Q: What does r2SCAN meta-GGA give for K2SiO3 [Cmce]?
A: The magnetic moment is 0.00 μ_B/atom.

Task: estimate the r2SCAN+rVV10 result for As1 Nd1 Se1 [Amm2, #38] (remark: 4f moments left out).
Answer: magnetic moment 0.00 μ_B/atom

Q: What does DFT (PBEsol) give for Cr3Fe3N2 [P312] (2 + 2 superlattice)?
A: The magnetic moment is 0.71 μ_B/atom.

Q: What does r2SCAN meta-GGA give for Hf1 Sn4 V1 [I4/mcm, #140]?
A: The magnetic moment is 0.16 μ_B/atom.

Task: estimate the r2SCAN meta-GGA result for Mn2FePt [I-4m2].
Answer: magnetic moment 0.70 μ_B/atom

Q: What does r2SCAN meta-GGA give for Co1 Ge4 Ir3 Y2 [P-4m2, #115]?
A: The magnetic moment is 0.00 μ_B/atom.

Q: What does r2SCAN meta-GGA give for Ge2 Ni1 Th2 Zn1 [Pmm2, #25] (remark: the magnetic order is undecided)?
A: The magnetic moment is 0.06 μ_B/atom.

Q: What does HSE06+D3 give for skutterudite CeOs4P12 (remark: in its own antiferromagnetic order)?
A: The magnetic moment is 0.00 μ_B/atom.

Task: estimate the r2SCAN meta-GGA result for C6 Cu1 Fe1 N6 Rb2 [I4/mmm, #139].
Answer: magnetic moment 0.06 μ_B/atom

Q: What does r2SCAN+U give for Ir1 Np3 O12 Rb2 [P1, #1]?
A: The magnetic moment is 0.00 μ_B/atom.

Q: What does r2SCAN meta-GGA give for TiW2N3 [R32]?
A: The magnetic moment is 0.00 μ_B/atom.

Q: What does r2SCAN meta-GGA give for Cr1 Mo1 Ni1 Rh1 [Pmmm, #47]?
A: The magnetic moment is 0.27 μ_B/atom.

Q: What does r2SCAN meta-GGA give for As4 Hg1 Mg1 Si2 [I-4, #82]?
A: The magnetic moment is 0.00 μ_B/atom.

Task: estimate the PBEsol+SOC result for Ba2 O6 Ru1 Sr1 [R-3, #148] (remark: not the ground state).
Answer: magnetic moment 0.20 μ_B/atom

Task: estimate the HSE06 hybrid DFT result for B6 Cr1 Mo2 P12 Si2 [C2, #5].
Answer: magnetic moment 0.00 μ_B/atom

Task: estimate the r2SCAN+U+rVV10 result for F4 Fe1 H12 N3 O6 P2 [P2_1/m, #11].
Answer: magnetic moment 0.00 μ_B/atom

Task: estimate the r2SCAN meta-GGA result for Ba3 O5 Zr1 [C2/c, #15].
Answer: magnetic moment 0.00 μ_B/atom

Task: estimate the r2SCAN meta-GGA result for In2 Mg1 Se2 Te2 [C2, #5].
Answer: magnetic moment 0.00 μ_B/atom

Task: estimate the r2SCAN+rVV10 result for Cd3 Cl2 Te2 [Amm2, #38].
Answer: magnetic moment 0.00 μ_B/atom

Task: estimate the r2SCAN meta-GGA result for Ca3 Ga2 Pd6 [Im-3m, #229].
Answer: magnetic moment 0.00 μ_B/atom

Task: estimate the r2SCAN meta-GGA result for Cl6 Mg1 V1 [R-3, #148].
Answer: magnetic moment 0.12 μ_B/atom

Q: What does r2SCAN meta-GGA give for Ga2 La1 Os2 Th2 [Immm, #71]?
A: The magnetic moment is 0.00 μ_B/atom.

Q: What does r2SCAN meta-GGA give for Ni1 Pt1 [P-1, #2]?
A: The magnetic moment is 0.62 μ_B/atom.
Experiment gives Ni1 Pt1 (disordered, Fm-3m) a saturation moment per atom of 0.25 μB (disordered, vibrating sample magnetometer).

Q: What does r2SCAN meta-GGA give for CaAgCu2F8 [I-4]?
A: The magnetic moment is 0.08 μ_B/atom.